## HfNbN in No. 129
PET-OMat-S (machine-learned potential) results
unit cell volume (Z = 2): 85.45 Å³
volume per atom: 14.24 Å³

## Ni₂₂InB₆ in No. 216
DFT-PBE results
volume of the conventional unit cell (Z = 4): 1154 Å³
volume per atom: 9.950 Å³

## Mg₆SeSTe₄ in No. 12
r²SCAN+rVV10 results
conventional cell volume (24 atoms): 565.2 Å³

## IrV₂O₆ in No. 136
DFT (r2SCAN) results
cell volume (18 atoms): 180.5 Å³
volume per atom: 10.03 Å³

## Al2Nb4MoW5 in Cm
DFT (r2SCAN) results
cell volume: 392.4 Å³
number of formula units Z: 2

## Rb₂KPuBr₆ in No. 14
r²SCAN+rVV10 results
volume of the conventional unit cell: 747.0 Å³
number of formula units Z: 2
volume per atom: 37.35 Å³

## Nb5Ga4 in P63/mcm
DFT (r2SCAN) results
unit-cell volume: 298.3 Å³
number of atoms in the cell: 18
volume per atom: 16.57 Å³

## CuSi₂O₅ in No. 12
r²SCAN+U+rVV10 results
unit-cell volume: 460.8 Å³
number of atoms in the cell: 32

## Sb₂STe₂ in No. 160
DFT (LDA) results
volume of the conventional unit cell (hexagonal axes, Z = 3): 420.7 Å³

## CMo₂ in No. 164
AM05 results
unit cell volume (3 atoms): 36.74 Å³

## C₂₁H₁₆OS in No. 2
r²SCAN+rVV10 results
unit cell volume: 766.7 Å³
number of formula units Z: 2

## Fr₄Mg₂Se₃S in No. 8
PET-MAD-S 1.6 (machine-learned potential) results
cell volume: 754.9 Å³
number of formula units Z: 2

## Rb₂Se₃ in No. 36
DFT-PBEsol results
cell volume V (20 atoms): 644.1 Å³

## Ba3Ge2Si2Te in Cm
r²SCAN+rVV10 results
cell volume V: 1054 Å³
number of atoms in the cell: 32

## zirconium(IV) silicate (ZrSiO₄) in No. 119
rigid-ion Morse (force field) results
remark: doubtful: it relaxed to a cell whose proportions differ from the given one's by over 8%
cell volume V: 140.9 Å³
number of atoms in the cell: 12
volume per atom: 11.74 Å³

## Cd4SSeTe2 in Pm
PET-OMat-S (machine-learned potential) results
cell volume V (8 atoms): 256.3 Å³
volume per atom: 32.04 Å³

## Ti₂AgIn in No. 99
DFT-PBEsol results
volume of the conventional unit cell (4 atoms): 70.60 Å³
volume per atom: 17.65 Å³

## FrNa₂LiCu₂P₂ in No. 12
DFT (r2SCAN) results
unit cell volume: 390.7 Å³
number of formula units Z: 2

## CoPb₂ in No. 140
hybrid DFT (HSE06) results
cell volume V (Z = 4): 243.8 Å³
volume per atom: 20.32 Å³

## CsScS2 in P63/mmc
vdW-DF3-opt2 results
conventional cell volume: 201.3 Å³
number of formula units Z: 2
volume per atom: 25.17 Å³

## FeB-type HfB in Pnma
r²SCAN+rVV10 results
unit cell volume (8 atoms): 102.6 Å³

## Zr4PtCu in Cmmm
hybrid DFT (HSE06) results
conventional cell volume: 236.9 Å³
number of atoms in the cell: 12
volume per atom: 19.74 Å³

## YScAgCu in F-43m
DFT-PBEsol results
cell volume (16 atoms): 317.8 Å³
volume per atom: 19.86 Å³

## Hg₂AsI₂ in No. 2
HSE06+D3(BJ) results
unit cell volume (Z = 2): 319.5 Å³